Calculated properties

| compound | space group | case | method | remark | result |
|---|---|---|---|---|---|
| Nb5Pd4Pt | P4/mmm | - | DFT-r2SCAN | - | 450 nm reflectance 50 %; 550 nm reflectance 64 %; 633 nm reflectance 68 %; 650 nm reflectance 69 % |
| Al4GeNiO9 | Cc | - | r²SCAN+U | - | mean atomic volume 8.8 Å^3/atom |
| Au3Ca3Mg2 | P6_3/mcm | - | DFT-r2SCAN | - | interband contribution to ε2 at 3 eV 3.3; interband contribution to ε2 at 5 eV 4.4 |
| B2Eu3Ni13 | P6/mmm | - | DFT-r2SCAN | - | bulk modulus B 146 GPa |
| GeNb | Cmcm | - | DFT-r2SCAN | - | average net Bader charge per Nb atom 0.85 e; average net Bader charge per Ge atom -0.85 e |
| GaInLa2Se5 | Cmc2_1 | - | r²SCAN+rVV10 | - | elastic stiffness constant C11 103 GPa; elastic stiffness constant C12 20.7 GPa; elastic stiffness constant C13 33.4 GPa; elastic stiffness constant C22 21.3 GPa; elastic stiffness constant C23 24.6 GPa; elastic stiffness constant C33 67.6 GPa |
| monoclinic O2Zr | - | fluorine–silicon defect pair (F_i–Si_Zr) | DFT-HSE06 | some electrons of Si_Zr–F_i(-3) may be the host's own; Si_Zr–F_i can rearrange into a lower defect | defect magnetic moment μ in the q = -3 state 0 μB |
| Al5Ir3La2 | Ibam | - | DFT-r2SCAN | - | mean atomic volume 19.1 Å^3/atom |